Computed values

Formula, Symmetry, System, Method, Result
K3OCl, Pnma, -, r2SCAN and r2SCAN+rVV10, wavenumber of the highest-lying longitudinal polar phonon 350 cm-1
Sc4S4TeSe, C2/m, -, PET-MAD-S 1.6 (machine-learned potential), lowest ω_opt(Γ) (< 0 if imaginary) 50.47 cm-1
iodine dioxide, P21/c, -, r2SCAN+rVV10, elastic modulus c44 28.7 GPa; elastic modulus c55 22.0 GPa; elastic modulus c66 22.9 GPa; elastic modulus c15 6.6 GPa; elastic modulus c25 -2.2 GPa; elastic modulus c35 -10.2 GPa
Sc-Pt-Au compound Sc4PtAu3, Im-3m, (321) face, r²SCAN, γ_surf 1.31 J m⁻²
Cu3VSe2S2, Cmm2, -, r²SCAN, formation energy from the elements -0.66 eV/atom
"Ag(100) [Fm-3m] on a Cs2HgO2(110) [I4/mmm] substrate, coincidence cell 3", -, -, r2SCAN+rVV10, shortest interatomic distance across the interface 2.39 Å; interfacial dipole shift 1.92 eV
"I-42d ZnSnAs2(100) on F-43m CuBr(100), fit 2", -, -, r2SCAN+rVV10, work of separation W_sep 0.82 J m⁻²; shortest interatomic distance across the interface 2.28 Å; potential step due to the interface dipole -0.31 eV
K4SnAs2F14, P-1, -, r²SCAN, As 4s electron count per atom (filled states) 1.6; normalized first moment of the occupied As 4s projected density of states about the VBM -6.24 eV; As 4p electron count per atom (filled states) 1.3; normalized first moment of the occupied As 4p projected density of states about the VBM -3.87 eV; F 2p electron count per atom (filled states) 5.6; normalized first moment of the occupied F 2p projected density of states about the VBM -2.77 eV